Compound; Symmetry; Theory; Result
Be1 Cu2 Ge1 Te4; I-4; r2SCAN; "cell volume V 409.8 Å³; number of formula units Z 2"
As1 Fr1 Sn1; P63mc; PBEsol; volume of the unit cell (6 atoms) 214.9 Å³
NaFeGe2O6; C2/c; r2SCAN+U; "unit cell volume 471.2 Å³; number of atoms in the cell 40"
K3Cr(O2)4; I-42m; r2SCAN; unit-cell volume (24 atoms) 338.6 Å³
Cu2Ge3O8; C2/m; r2SCAN+U; conventional cell volume (26 atoms) 267.8 Å³
Ru2 Sc1 Zn1; Fm-3m; PBEsol; "unit-cell volume (16 atoms) 231.0 Å³; volume per atom 14.44 Å³"
Cu1 Na1 S3 Zr1; Cmcm; r2SCAN+rVV10; cell volume V (Z = 4) 459.6 Å³
Co3 Fe3 Pt2; R-3m; HSE06; "volume of the unit cell (hexagonal axes) 319.2 Å³; number of atoms in the cell 24"
Tl2BaTe2; R-3m; HSE06+D3; "unit cell volume (hexagonal axes) 553.6 Å³; number of formula units Z 3; volume per atom 36.91 Å³"
Cu1 Ga8 Lu2; P4/mmm; PBE; "cell volume V (Z = 1) 201.1 Å³; volume per atom 18.28 Å³"
ReSeO6; P6/mmm; LDA; unit-cell volume (Z = 3) 335.3 Å³
Cl5 F1 K1 Na2 Pd1; Cm; HSE06; "unit cell volume (20 atoms) 489.8 Å³; volume per atom 24.49 Å³"
fergusonite LuTaO4; C2/c; r2SCAN; "conventional cell volume 284.0 Å³; number of atoms in the cell 24"
LuCd2NbO6; R3; r2SCANh; "cell volume V (hexagonal axes) 385.2 Å³; number of formula units Z 3"
Co2 Li1 Si1; Fm-3m; HSEsol; unit cell volume (Z = 4) 152.1 Å³
ordered Hf0.5Zr2.5C2; C2/m; r2SCAN; volume of the unit cell (20 atoms) 310.6 Å³
GaAl3As4; P-43m; r2SCAN; "unit cell volume 182.6 Å³; number of formula units Z 1"
As2 Ga3 Sb1; P3m1; PET-MAD-S 1.6 (machine-learned potential); "conventional cell volume 148.9 Å³; number of formula units Z 1"
Y2CoCuC; P4/mmm; PBEsol; unit cell volume (Z = 1) 84.98 Å³
Cu; Fm-3m; PBEsol; "volume of the unit cell 45.04 Å³; number of atoms in the cell 4"
Fe2 S4 Zn1; Fd-3m; PBEsol; "unit-cell volume 864.5 Å³; number of formula units Z 8"
ordered Mg0.5Cd0.5Ga2S4; P-4; r2SCANh; volume of the unit cell (14 atoms) 314.7 Å³
Br1 Cd1 I2 K1; P4/mmm; SCAN+rVV10; unit cell volume (Z = 1) 189.6 Å³
Ba1 Cu1 P1; P63/mmc; PBEsol+D3(BJ); cell volume V (Z = 2) 130.2 Å³